First-principles data

* TaHf₃N₂ in No. 63: r2SCAN photon-energy span of the hyperbolic band 0.00 eV, chroma C* 6, lightness in CIE L*a*b* colour space 71, CIELAB a* 4, b* -5, smallest principal plasma frequency ħω_p 3.28 eV
* Ca₂SiS₄ in No. 62, Al atom occupying a Si lattice site (Al_Si): r2SCAN with HSE06 band edges emission FWHM at 300 K for electron capture in charge state 0 0.54 eV